Simulation summary

ThPtIn [P-62m], (10-10) surface, ending in Th over Pt / r2SCAN / shift of the outer Th atoms toward the vacuum, relative to the slab midplane -0.23 Å